Calculated properties

We ran r²SCAN's bands and phonons, by Fröhlich's formula on tribarium diarsenate (Ba3(AsO4)2) [R-3m] and found that its Fröhlich α (electron or hole, whichever is larger) with r2SCAN phonons is 9.0.